Simulation summary

We ran SCAN+rVV10 on cubic TiAuZnIn (space group F-43m) and found that its energy of formation is -0.24 eV/atom.
When Ti4Co3Pd (space group R-3m) is calculated with DFT-r2SCAN, the elastic constant (C11) is 248 GPa, the elastic constant (C12) is 121 GPa, the elastic constant (C13) is 103 GPa, the elastic constant (C33) is 261 GPa, the elastic constant (C44) is 59.7 GPa and the elastic constant (C14) is -18.1 GPa.
When rhombohedral Cd<sub>3</sub>Zn<sub>5</sub>Te<sub>8</sub> (space group R3m) is calculated with DFT-r2SCAN, the computed band gap is 1.26 eV.
We ran DFT-r2SCAN on a (011)-oriented surface of orthorhombic La<sub>3</sub>HgO (space group Imma) and found that its surface energy is 0.96 J/m2.
When orthorhombic Mg<sub>2</sub>Au<sub>2</sub>Zn (space group Immm) is calculated with DFT-r2SCAN, the unscreened plasma energy of free electrons is 7.52 eV, the least unscreened plasma energy over polarisations is 6.44 eV, the lowest plasmon is 7.89 eV, the plasmonic quality −ε1/ε2 at 633 nm is 0.44, the sunlight absorbed by an opaque piece is 22 % and the daylight through a 10 nm film is 26 %.
We ran DFT-r2SCAN on orthorhombic Pd<sub>3</sub>Cu<sub>2</sub>Si (space group Cmmm) and found that its computed band gap is 0.00 eV.
When substitutional Ni on the Ge site in orthorhombic germanium monoxide (GeO) (space group Pca2<sub>1</sub>) (growth conditions giving the lowest defect formation energy) is calculated with r2SCAN+rVV10 with HSE06 band edges, the formation energy with Fermi level in mid gap is 1.96 eV.
When tetragonal Y<sub>2</sub>RhSi<sub>2</sub> (space group P4/mbm) is calculated with DFT-r2SCAN, the interband ε2 (0.5 eV) is 25, the interband ε2 (0.75 eV) is 21, the interband ε2 (1 eV) is 22, the interband ε2 (1.25 eV) is 16, the interband ε2 (1.5 eV) is 15 and the interband ε2 (2 eV) is 15.
We ran DFT-PBEsol on trigonal Sc<sub>3</sub>Sb<sub>2</sub>Te (space group P-3m1) and found that its volume is 24.5 Å³/atom.
We ran r2SCAN+U on the (110) surface of Rb3CrF7 (space group P4/mbm) (ending in half a plane of Rb2F2 over Rb, from the bulk band edges) and found that its surface electron affinity is 5.10 eV.
When tetragonal BaFeRuAs<sub>2</sub> (space group I-4m2) is calculated with DFT-r2SCAN, the elastic constant (C11) is 128 GPa, the elastic constant (C12) is 34.9 GPa, the elastic constant (C13) is 61.8 GPa, the elastic constant (C33) is 97.7 GPa, the elastic constant (C44) is 37.0 GPa and the elastic constant (C66) is 38.1 GPa.
When CuSbF7 (space group Imma) is calculated with r2SCAN+U, the electrons per atom (filled shells, Cu 3d) is 9.1, the band centre from the valence band top (filled shells, Cu 3d) is -2.30 eV, the electrons per atom (filled shells, Sb 5s) is 0.6, the band centre from the valence band top (filled shells, Sb 5s) is -7.89 eV, the electrons per atom (filled shells, Sb 5p) is 0.8 and the band centre from the valence band top (filled shells, Sb 5p) is -4.61 eV.
When electrons in CaMo2O7 (space group P21) is calculated with HSE06+SOC (remark: The electrons are so heavy that they may hop rather than move in bands, which the calculation assumes), the Seebeck coefficient at 300 K (doping 1e+18 per cm³) is -735 μV/K, the Seebeck coefficient at 300 K (doping 1e+19 per cm³) is -537 μV/K, the Seebeck coefficient at 300 K (doping 1e+20 per cm³) is -339 μV/K and the Seebeck coefficient at 300 K (doping 1e+21 per cm³) is -148 μV/K.
When cubic Ba<sub>2</sub>CaPtO<sub>6</sub> (space group Fm-3m) is calculated with DFT-r2SCAN, the bulk over shear modulus is 1.88, the longitudinal sound speed is 5.48 km/s, the transverse sound speed is 3.05 km/s, the mean sound speed is 3.40 km/s, the Debye temperature is 414 K and the minimum lattice thermal conductivity is 1.1 W/(m K).
We ran r2SCAN+rVV10 with HSE06 band edges on a Tm antisite on the Cs site in orthorhombic CsTmZnTe<sub>3</sub> (space group Cmcm) (remark: further charges may be stable) and found that its unpaired electrons outside 4f shells (charge +2) is 0.00 and its unpaired electrons outside 4f shells (charge +1) is 1.
When tetragonal LaTiPd<sub>6</sub> (space group P4/mmm) is calculated with DFT-r2SCAN, the plasma frequency is 3.44 eV, the rms Fermi velocity is 5.53 ×10⁵ m/s, the resistivity times mean free path is 25.4 ×10⁻¹⁶ Ω m², the lowest plasma frequency is 3.42 eV, the highest plasma frequency is 3.50 eV and the resistivity times mean free path along best axis is 23.9 ×10⁻¹⁶ Ω m².